Computed values

With r²SCAN, we obtain for nickel monophosphide (NiP) [Cmc2$_{1}$, orthorhombic] a resistivity rise at 300 K of 0.38 % per K, a resistivity at 77 K of 6.0 μΩ cm, a resistivity of 8nm wire along best of three axes at 300 K of 37 μΩ cm, a current weighted mean free path at 300 K of 5.1 nm, a Drude lifetime at 300 K of 14 fs and an electronic thermal conductivity by Wiedemann Franz at 300 K of 15 W/(m K).
With r²SCAN, we obtain for SrRhGe$_{3}$ [I4mm, tetragonal] a resistivity rise at 300 K of 0.36 % per K, a resistivity at 77 K of 4.8 μΩ cm, a resistivity of 8nm wire along best of three axes at 300 K of 38 μΩ cm, a current weighted mean free path at 300 K of 7.6 nm, a Drude lifetime at 300 K of 9.9 fs and an electronic thermal conductivity by Wiedemann Franz at 300 K of 26 W/(m K).
With r²SCAN, we obtain for cuprostibite (dicopper antimonide) a resistivity rise at 300 K of 0.35 % per K, a resistivity at 77 K of 1.8 μΩ cm, a resistivity of 8nm wire along best of three axes at 300 K of 22 μΩ cm, a current weighted mean free path at 300 K of 13 nm, a Drude lifetime at 300 K of 12 fs and an electronic thermal conductivity by Wiedemann Franz at 300 K of 78 W/(m K).
With PBEsol with spin–orbit coupling, we obtain for CaBi$_{2}$ [Cmcm, orthorhombic] a resistivity rise at 300 K of 0.34 % per K, a resistivity at 77 K of 13 μΩ cm, a resistivity of 8nm wire along best of three axes at 300 K of 69 μΩ cm, a current weighted mean free path at 300 K of 5.7 nm, a Drude lifetime at 300 K of 7.7 fs and an electronic thermal conductivity by Wiedemann Franz at 300 K of 13 W/(m K).
Calculations on CaZn2 [P63/mmc] with r²SCAN yield a resistivity rise at 300 K of 0.35 % per K, a resistivity at 77 K of 4.3 μΩ cm, a resistivity of 8nm wire along best of three axes at 300 K of 33 μΩ cm, a current weighted mean free path at 300 K of 6.9 nm, a Drude lifetime at 300 K of 9.5 fs and an electronic thermal conductivity by Wiedemann Franz at 300 K of 31 W/(m K).
With PBEsol with spin–orbit coupling, we obtain for Sr2PdPt2 [Immm] a resistivity rise at 300 K of 0.35 % per K, a resistivity at 77 K of 4.2 μΩ cm, a resistivity of 8nm wire along best of three axes at 300 K of 30 μΩ cm, a current weighted mean free path at 300 K of 16 nm, a Drude lifetime at 300 K of 23 fs and an electronic thermal conductivity by Wiedemann Franz at 300 K of 35 W/(m K).
Calculations on HfPtAl [P-62m] with PBEsol with spin–orbit coupling yield a resistivity rise at 300 K of 0.35 % per K, a resistivity at 77 K of 21 μΩ cm, a resistivity of 8nm wire along best of three axes at 300 K of 47 μΩ cm, a current weighted mean free path at 300 K of 2.5 nm, a Drude lifetime at 300 K of 5.8 fs and an electronic thermal conductivity by Wiedemann Franz at 300 K of 7.5 W/(m K).
Calculations on La3NiPt2In3 [P-62m] with r²SCAN yield a resistivity rise at 300 K of 0.34 % per K, a resistivity at 77 K of 16 μΩ cm, a resistivity of 8nm wire along best of three axes at 300 K of 59 μΩ cm, a current weighted mean free path at 300 K of 2.9 nm, a Drude lifetime at 300 K of 5.8 fs and an electronic thermal conductivity by Wiedemann Franz at 300 K of 9.4 W/(m K).
With PBEsol with spin–orbit coupling, we obtain for Ta$_{2}$Te [P4/nmm, tetragonal] a resistivity rise at 300 K of 0.35 % per K, a resistivity at 77 K of 23 μΩ cm, a resistivity of 8nm wire along best of three axes at 300 K of 120 μΩ cm, a current weighted mean free path at 300 K of 2.5 nm, a Drude lifetime at 300 K of 6.6 fs and an electronic thermal conductivity by Wiedemann Franz at 300 K of 6.1 W/(m K).
With r²SCAN, we obtain for YIr2Si2 [I4/mmm] a resistivity rise at 300 K of 0.39 % per K, a resistivity at 77 K of 2.5 μΩ cm, a resistivity of 8nm wire along best of three axes at 300 K of 22 μΩ cm, a current weighted mean free path at 300 K of 11 nm, a Drude lifetime at 300 K of 14 fs and an electronic thermal conductivity by Wiedemann Franz at 300 K of 41 W/(m K).
With r²SCAN, we obtain for BiCu$_{3}$Se$_{4}$ [I$\bar{4}$2m, tetragonal] a resistivity rise at 300 K of 0.35 % per K, a resistivity at 77 K of 13 μΩ cm, a resistivity of 8nm wire along best of three axes at 300 K of 89 μΩ cm, a current weighted mean free path at 300 K of 4.0 nm, a Drude lifetime at 300 K of 11 fs and an electronic thermal conductivity by Wiedemann Franz at 300 K of 11 W/(m K).
With r²SCAN, we obtain for SmPtAl [Pnma] a resistivity rise at 300 K of 0.35 % per K, a resistivity at 77 K of 10 μΩ cm, a resistivity of 8nm wire along best of three axes at 300 K of 59 μΩ cm, a current weighted mean free path at 300 K of 4.8 nm, a Drude lifetime at 300 K of 8.3 fs and an electronic thermal conductivity by Wiedemann Franz at 300 K of 14 W/(m K).
Calculations on WCoP$_{2}$ [P6$_{3}$/mmc, hexagonal] with PBEsol with spin–orbit coupling yield a resistivity rise at 300 K of 0.39 % per K, a resistivity at 77 K of 3.5 μΩ cm, a resistivity of 8nm wire along best of three axes at 300 K of 30 μΩ cm, a current weighted mean free path at 300 K of 5.0 nm, a Drude lifetime at 300 K of 9.5 fs and an electronic thermal conductivity by Wiedemann Franz at 300 K of 28 W/(m K).
With r²SCAN, we obtain for YMgCu$_{4}$ [F$\bar{4}$3m, cubic] a resistivity rise at 300 K of 0.36 % per K, a resistivity at 77 K of 2.2 μΩ cm, a resistivity of 8nm wire along best of three axes at 300 K of 28 μΩ cm, a current weighted mean free path at 300 K of 11 nm, a Drude lifetime at 300 K of 17 fs and an electronic thermal conductivity by Wiedemann Franz at 300 K of 55 W/(m K).
Calculations on TaGe [P213] with PBEsol with spin–orbit coupling yield a resistivity rise at 300 K of 0.36 % per K, a resistivity at 77 K of 3.7 μΩ cm, a resistivity of 8nm wire along best of three axes at 300 K of 46 μΩ cm, a current weighted mean free path at 300 K of 8.1 nm, a Drude lifetime at 300 K of 13 fs and an electronic thermal conductivity by Wiedemann Franz at 300 K of 33 W/(m K).
Calculations on hafnium (Hf) [P6/mmm, hexagonal] with PBEsol with spin–orbit coupling yield a resistivity rise at 300 K of 0.35 % per K, a resistivity at 77 K of 7.4 μΩ cm, a resistivity of 8nm wire along best of three axes at 300 K of 50 μΩ cm, a current weighted mean free path at 300 K of 4.5 nm, a Drude lifetime at 300 K of 9.5 fs and an electronic thermal conductivity by Wiedemann Franz at 300 K of 20 W/(m K).